When SeO₂ (P2₁2₁2₁) is calculated with r2SCAN+rVV10, the magnetic moment per formula unit is 0.00 μB.

When perovskite-type Rh₃GdB is calculated with r2SCAN+rVV10, the net magnetic moment is 6.36 μB per formula unit.